[r2SCAN+rVV10] monoclinic Bi2GaBa (space group C2/c, #15): interband imaginary permittivity ε″ at 3 eV = 15, interband imaginary permittivity ε″ at 5 eV = 6.9
[HSE] tetragonal AlInBeSiAs4 (space group I-4, #82): calculated minimum direct band gap = 1.72 eV
[r2SCAN+rVV10 with HSE06 band edges] orthorhombic ZnCaBaP2 (space group Cmc2_1, #36), C_P, on the 4a site, fractional coordinates 0, 0.16, 0.55: zero-phonon line (ZPL) for electron capture at q = 0 = 0.68 eV, structural relaxation energy after a defect of charge 0 captures an electron = 0.30 eV, mean phonon energy ħω for electron capture at q = 0 = 24 meV, lower bound on the Huang–Rhys factor S for electron capture in charge state 0 = 12.2, classical barrier height Eb for radiationless electron capture at defect charge 0 = 0.12 eV, vertical emission energy for radiative electron capture by the 0 state = 0.38 eV
[r²SCAN] orthorhombic MnCaBaS3 (space group Pnma, #62): average on-site plus induced spin moment μs per Mn = 4.89 μB
[r2SCAN+rVV10] hexagonal Sb2Si3O9 (space group P6_3/m, #176): CBM effective mass = 1.60 m_0
[r2SCAN+rVV10 shifted to the HSE06 gap] K2NaLiSe2 (space group Ibam): n∞ = 1.95, high-frequency dielectric constant ε∞ = 3.79, real part of the complex refractive index at 589 nm = 2.03, double refraction at long wavelengths = 0.021, refractive-index anisotropy at 589 nm = 0.025, Abbe number = 15
[r²SCAN] cubic SiC2N4 (space group Pn-3m, #224), under biaxial strain of +3% in the (001) plane (remark: doubtful): CBM effective mass = 0.77 m_0
[r²SCAN] orthorhombic Cm2WN4 (space group Fddd, #70): E_f = -1.3 eV/atom
[r²SCAN] tetragonal ordered Co3Ge0.5Si0.5 (space group P4/mmm, #123): E_f = -0.1 eV/atom
[r2SCAN+U] double perovskite NiSr2TeO6 (space group C2/m, #12): energy above the convex hull = 0.0 meV atom⁻¹, density = 6.12 g/cm³, ΔHf (incl. SOC) = -2.220 eV/atom [measured: density 6.15 g/cm³ (monoclinic distorted perovskite, X-ray density, X-ray diffraction)]
[PBEsol+DMFT] monoclinic SnIn2Pd4Sb (space group Pm, #6): largest persistent d-electron local moment in the paramagnet = 0.000 μB, largest instantaneous d-shell moment m_inst = 0.703 μB, m*/m_band = 1.006
[Boltzmann equation in r2SCAN, with Mg's mass set to 96] hexagonal MoMgN2 (space group P6_3/mmc, #194), temperature: 300, mass of: Mg, mass: 96.0: orientation-averaged phonon thermal conductivity at room temperature from the Boltzmann transport equation using r²SCAN and a modified mass for one element = 42.35 W/(m·K), lattice thermal conductivity along the most conductive direction at room temperature (BTE, r2SCAN, atomic mass of one element changed) = 49.25 W/(m·K), minimum over directions of the lattice thermal conductivity κl at room temperature from r2SCAN Boltzmann transport with mass substitution on one element = 28.56 W/(m·K), ratio of maximum to minimum directional lattice thermal conductivity at room temperature from the Boltzmann transport equation with r2SCAN and an altered atomic mass for one element = 1.72, direction-averaged κL at room temperature without isotope scattering (r2SCAN phonon BTE, modified atomic mass for one element) = 63.81 W/(m·K), mean fractional linewidth ⟨Γ/ω⟩ at room temperature from the phonon BTE (r2SCAN, one element assigned a different mass) = 0.33 %
[GGA-PBEsol] orthorhombic Cu5Ti (space group Cmmm, #65) (remark: without LO-TO splitting): highest-frequency Γ mode without LO–TO splitting = 265 cm⁻¹
[r²SCAN] cubic Ni6Sc12Si (space group Im-3, #204): volume per atom = 19 Å3/atom
[r²SCAN] tetragonal Co4Mn3Ge (space group I4/mmm, #139): Mn 3d partial density of states at the Fermi level per eV per Mn atom = 0.68, Co 3d partial density of states at the Fermi level per eV per Co atom = 0.62, Ge 4s partial density of states at the Fermi level per eV per Ge atom = 0.034, Ge 4p partial density of states at the Fermi level per eV per Ge atom = 0.11
[r²SCAN] La3YO6 (space group R-3), neutral O vacancy, site 18f at 0.03 0.21 0.41, O-rich: defect formation energy = 6.8 eV
[r²SCAN] orthorhombic HfMgCa5O8 (space group Immm, #71), (001) surface: surface energy per unit area = 0.9 J/m^2
[GGA-PBEsol] rhombohedral CuGeAsSe (space group R3m, #160): θD^el = 268.8 K
[r²SCAN] MnRu3Ga2 (space group Cmmm): electric field gradient (EFG) Vzz at manganese nuclei = -0.95 ×10²¹ V/m², EFG asymmetry (Mn) = 0.08, unsigned quadrupole coupling constant (QCC) of Mn = 7.62 MHz, max. NQR freq. (Mn) = 2.28 MHz, electric field gradient (EFG) Vzz at gallium nuclei = 0.94 ×10²¹ V/m², EFG asymmetry (Ga) = 0.32
[r²SCAN] orthorhombic RhNiLa2 (space group Amm2, #38): average QTAIM atomic volume of La = 23.1 Å3, average QTAIM atomic volume of Ni = 21.3 Å3, average QTAIM atomic volume of Rh = 25.4 Å3
[WC] hexagonal close-packed Al, shear strain of +1.8% between the [0001] and [11-20] directions: density of states within about 0.2 eV of the Fermi energy = 0.416 states/eV per atom, mean carrier speed at the Fermi energy = 14.53 10⁵ m/s
[r²SCAN] monoclinic Co2Ti3Zr4 (space group C2/m, #12): average QTAIM atomic volume of Zr = 21.4 Å3, average QTAIM atomic volume of Ti = 14.0 Å3, average QTAIM atomic volume of Co = 20.0 Å3
[r²SCAN] CaPt2InGe (space group P4/nmm): interband imaginary permittivity ε″ at 3 eV = 7.5, interband imaginary permittivity ε″ at 5 eV = 6.4
[G0W0 from r2SCAN (with r2SCAN's spin-orbit coupling added)] monoclinic Ir2S7 (space group P2_1/m, #11): calculated smallest direct gap from G0W0 with spin-orbit coupling = 1.85 eV, calculated G0W0+SOC direct–fundamental gap difference = 0.04 eV
[r²SCAN] hexagonal SnPt2La (space group P6_3/mmc, #194): volume per atom = 22 Å3/atom
[r2SCAN+D3(BJ)-ATM] tetragonal Pd3W (space group I4/mmm, #139), under 2.5 GPa: volume per atom = 15 Å3/atom
[r2SCAN+rVV10] monoclinic C2H6O6P2Pu (space group P2_1/c, #14): saturation magnetisation μ_0M_s = 0.24 T
[r²SCAN] monoclinic Pd2CuO5 (space group C2/c, #15): ΔE to next VB (same spin) = 0.11 eV
[r²SCAN] monoclinic Au6HfY2 (space group C2/m, #12): electric field gradient (EFG) Vzz at yttrium nuclei = 2.32 ×10²¹ V/m², EFG asymmetry (Y) = 0.56
[r²SCAN] rhombohedral Pd6Ba2GeAs (space group R-3m, #166), (11-20) surface, 6.7 Å thick film: mean NN distance = 2.604 angstrom, separation of the film's two opposite outermost atomic planes = 5.613 angstrom, minimum nearest-neighbour distance = 2.453 angstrom
[GW (G0W0 from r2SCAN)] hexagonal Sr3SbBO3 (space group P6_3/mmc, #194), start: r²SCAN: calculated band gap Eg = 3.7 eV
[r²SCAN] tetragonal VYO4 (space group I4_1/amd, #141): in-plane (ab) hole effective mass = 3.5 m_0, mh* (∥ c) = 7.0 m_0